DFT results

1. H4 In3 O4 Tl1 (space group P1): r²SCAN+D3(BJ) cell volume V (12 atoms) 182.9 Å³